crystal	space group	system	functional	remark	result
YBiSe3	P21/m	vanadium atom occupying an Y lattice site	r2SCAN+rVV10 with HSE06 band edges	-	spectral width of the emission at T = 300 K (e⁻ capture, initial q = 0) 0.31 eV
MgZnS2	Pmc21	Li atom occupying a Zn lattice site	r2SCAN with HSE06 band edges	-	spectral width of the emission at T = 300 K (e⁻ capture, initial q = 0) 0.46 eV
Ag2MgSnS4	P-42m	vanadium atom occupying a Sn lattice site	r2SCAN with HSE06 band edges	-	spectral width of the emission at T = 300 K (e⁻ capture, initial q = +1) 0.31 eV
GaAl2As3	Cc	Cr on Ga's site	r2SCAN with HSE06 band edges	-	photoluminescence linewidth at 300 K for recombination of a valence-band hole with the defect in charge state -1 0.21 eV
pyrope (Mg3Al2Si3O12)	-	Sc atom occupying a Mg lattice site	r2SCAN with HSE06 band edges	-	photoluminescence linewidth at 300 K for recombination of a valence-band hole with the defect in charge state 0 0.75 eV
TmOI	P4/nmm	O vacancy	r2SCAN+rVV10 with HSE06 band edges	further charges may be stable	photoluminescence linewidth at 300 K for recombination of a valence-band hole with the defect in charge state 0 0.46 eV
forsterite (Mg2SiO4)	Pnma	Mg vacancy, site 4a at 0 0 0	r2SCAN with HSE06 band edges	further charges may be stable	spectral width of the emission at T = 300 K (e⁻ capture, initial q = -1) 0.80 eV
MgHgSe2	P-4m2	Cr atom occupying a Mg lattice site	r2SCAN+rVV10 with HSE06 band edges	further charges may be stable	photoluminescence linewidth at 300 K for recombination of a valence-band hole with the defect in charge state 0 0.32 eV
pre-perovskite PbTiO3	I4/m	Cl on O's site, site 8h at 0.26 0.55 0	r2SCAN with HSE06 band edges	-	photoluminescence linewidth at 300 K for recombination of a valence-band hole with the defect in charge state 0 0.59 eV
InGaS3	Cmc21	S-on-Ga antisite defect	r2SCAN+rVV10 with HSE06 band edges	-	photoluminescence linewidth at 300 K for recombination of a valence-band hole with the defect in charge state -1 0.37 eV
Al3BC3	P63cm	vacancy on the Al sublattice, site 6c at 0.35 0 0.89	r2SCAN with HSE06 band edges	further charges may be stable	spectral width of the emission at T = 300 K (e⁻ capture, initial q = -1) 0.41 eV
BeGeP2	I-42d	vacancy on the Be sublattice	r2SCAN with HSE06 band edges	further charges may be stable	photoluminescence linewidth at 300 K for recombination of a valence-band hole with the defect in charge state -2 0.19 eV
ScSiSe3	R-3	vacancy on the Se sublattice	r2SCAN+rVV10 with HSE06 band edges	-	spectral width of the emission at T = 300 K (e⁻ capture, initial q = +1) 0.46 eV
TbBi2O4Br	P4/mmm	Sn atom occupying a Bi lattice site	r2SCAN with HSE06 band edges	-	photoluminescence linewidth at 300 K for recombination of a valence-band hole with the defect in charge state -1 0.53 eV
tetragonal silver gallium sulfide	-	Ga-on-S antisite defect	hybrid DFT (HSE06)	further charges may be stable	photoluminescence linewidth at 300 K for recombination of a valence-band hole with the defect in charge state 0 0.33 eV
FeSi2	Cmce	Ga on Si's site, site 16g at 0.13 0.23 0.45	r2SCAN with HSE06 band edges	-	spectral width of the emission at T = 300 K (e⁻ capture, initial q = 0) 0.28 eV
lanthanum oxyorthosilicate	C2/c	N atom occupying an O lattice site, site 8f at 0.12 0.22 0.31	r2SCAN with HSE06 band edges	-	spectral width of the emission at T = 300 K (e⁻ capture, initial q = 0) 0.69 eV
AgGaSiSe4	I-4	P atom occupying a Si lattice site	r2SCAN+rVV10 with HSE06 band edges	-	photoluminescence linewidth at 300 K for recombination of a valence-band hole with the defect in charge state 0 0.39 eV
BABF	P-62c	K atom occupying a Ba lattice site	r2SCAN with HSE06 band edges	further charges may be stable	spectral width of the emission at T = 300 K (e⁻ capture, initial q = 0) 0.92 eV
La2TiO5	Pnma	Cl on O's site, site 4c at 0.26 0.25 0.38	r2SCAN with HSE06 band edges	-	photoluminescence linewidth at 300 K for recombination of a valence-band hole with the defect in charge state 0 0.71 eV
Mg3TeO6	R-3	Mg vacancy	r2SCAN with HSE06 band edges	-	spectral width of the emission at T = 300 K (e⁻ capture, initial q = -1) 0.76 eV
BaCa2(CO3)2F2	Cmcm	vacancy on the F sublattice	r2SCAN with HSE06 band edges	further charges may be stable	photoluminescence linewidth at 300 K for recombination of a valence-band hole with the defect in charge state 0 0.70 eV